{"formula": "Bi4O11V2", "sg": "P21/c", "case": "substitutional platinum impurity at the bismuth site", "xc": "the study of a defect in DD-RSH-CAM (with r2SCAN's lattice and size correction)", "defect's acceptor level by DD-RSH-CAM, above the valence-band top [eV]": 2.13, "defect's deepest level by DD-RSH-CAM, from the nearer band edge [eV]": 2.13}